TaTiRu₂Ni₂Pt₂ (Cmmm) by MACE-MPA-0 (machine-learned potential) -> energy of mixing ΔE_mix (reference states: TaRuNiPt and TiRuNiPt, both in space group Pmmm) -1.465 meV atom⁻¹